{"compound": "Sc6PdGa5", "space_group": "Cmmm", "method": "DFT (r2SCAN)", "electric field gradient (EFG) Vzz at palladium nuclei [×10²¹ V/m²]": -1.22, "asymmetry parameter of the electric field gradient at Pd": 0.38, "magnitude of e²qQ/h at the Pd site [MHz]": 19.5, "max. NQR freq. (Pd) [MHz]": 5.70}